DFT results

GGA-PBEsol run on antifluorite Li2Te finished: directionally averaged linear coefficient of thermal expansion (CTE) at room temperature = 23.23 10⁻⁶/K, macroscopic Grüneisen parameter at room temperature = 1.152, Cp(300 K) = 68.76 J/(mol K), S(298.15 K) = 88.92 J/(mol K)
r²SCAN, harmonic, at constant volume run on ScAgS2 (R-3m) finished: harmonic heat capacity CV at 298 K (r2SCAN) = 93.2 J/(mol K)